Calculated properties

LaNiGaAl in R3m
functional: r2SCAN
conventional cell volume (hexagonal axes, 12 atoms): 243.6 Å³

SnO2 in P6222
functional: PET-MAD-S 1.6 (machine-learned potential)
cell volume: 202.7 Å³
number of formula units Z: 3

Ca2RhSi in P21/c
functional: r2SCAN
unit cell volume: 738.2 Å³
number of atoms in the cell: 32

D022 NbAl3
functional: PET-OMAD-S (machine-learned potential)
volume of the conventional unit cell: 125.2 Å³
number of atoms in the cell: 8
volume per atom: 15.66 Å³

ErAlF6 in Fm-3m
functional: r²SCAN+rVV10
unit cell volume (Z = 4): 487.4 Å³

In2SbAs in P-4m2
functional: PBE
volume of the unit cell (4 atoms): 132.0 Å³

Cr6N2AsP in I-42m
functional: HSE06
remark: doubtful
volume of the unit cell (20 atoms): 229.7 Å³

Sn2Ge3C in Cm
functional: r2SCAN
conventional cell volume (12 atoms): 266.0 Å³

CaCuSi2 in P21/m
functional: r2SCAN
unit-cell volume: 140.4 Å³
number of atoms in the cell: 8

Rb2K2MgP2 in R-3m
functional: PET-OMat-S (machine-learned potential)
unit cell volume (hexagonal axes, Z = 3): 831.7 Å³

Sc3InO in Pm-3m
functional: MACE-MPA-0 (machine-learned potential)
cell volume (Z = 1): 89.78 Å³

MgLaSn in Fmmm
functional: PET-OMat-S (machine-learned potential)
volume of the conventional unit cell (Z = 8): 697.2 Å³
volume per atom: 29.05 Å³

Ti2VFe3 in P-3m1
functional: PBEsol
unit cell volume (Z = 1): 72.10 Å³

La4Hf3O12 in P-1
functional: r2SCAN
unit cell volume: 556.3 Å³
number of formula units Z: 2
volume per atom: 14.64 Å³

Pd4AlGa3 in Im-3m
functional: HSE06
unit cell volume (16 atoms): 231.4 Å³

Sc2TaVO8 in Amm2
functional: PBEsol
cell volume V (Z = 2): 323.6 Å³
volume per atom: 13.48 Å³

LaYRu6Si4 in P6/mmm
functional: PET-MAD-S 1.6 (machine-learned potential)
conventional cell volume: 195.5 Å³
number of atoms in the cell: 12

Sr2CaGeI2 in C2/m
functional: r²SCAN+rVV10
conventional cell volume: 863.5 Å³
number of formula units Z: 4

K2PdBr6 in Fm-3m
functional: rev-vdW-DF2
unit cell volume: 1068 Å³
number of atoms in the cell: 36
volume per atom: 29.67 Å³

Ti2V2Mo6ZnGe3C8 in Aem2
functional: r2SCAN
conventional cell volume: 1027 Å³
number of atoms in the cell: 88
volume per atom: 11.67 Å³

Mg4TeS2Se in Pmm2
functional: PET-OMAD-S (machine-learned potential)
cell volume: 206.3 Å³
number of formula units Z: 1
volume per atom: 25.79 Å³

WMoC2 in Pmm2
functional: r2SCAN
unit cell volume: 41.51 Å³
number of formula units Z: 1
volume per atom: 10.38 Å³

MgHg2S2Se in Cmc21
functional: SOGGA11
conventional cell volume: 681.3 Å³
number of atoms in the cell: 24

Cd3SiO4F2 in Cmc21
functional: HSE06
unit cell volume: 509.2 Å³
number of formula units Z: 4

AsNO in P32
functional: PBEsol
conventional cell volume (Z = 3): 119.4 Å³

Mg3ZnAg2 in P4/mmm
functional: MS-PBEl
cell volume: 108.4 Å³
number of formula units Z: 1

Y2MnSbO7 in Imma
functional: r²SCAN+U
volume of the conventional unit cell: 535.5 Å³
number of atoms in the cell: 44
volume per atom: 12.17 Å³

V7Ge in Pm-3
functional: PBEsol
volume of the conventional unit cell: 104.2 Å³
number of atoms in the cell: 8

ScSbSe2Te in R3m
functional: SevenNet-l3i5+D3(BJ) (machine-learned potential)
unit cell volume (hexagonal axes): 395.7 Å³
number of formula units Z: 3

ZrSnS4 in P2/m
functional: r²SCAN+rVV10
cell volume V (Z = 1): 138.9 Å³

CsAgBr3 in I4/mmm
functional: PET-OMat-S (machine-learned potential)
cell volume V (20 atoms): 701.1 Å³

CaNi3Ge7 in R-3c
functional: PBE
volume of the unit cell (hexagonal axes): 1077 Å³
number of atoms in the cell: 66
volume per atom: 16.32 Å³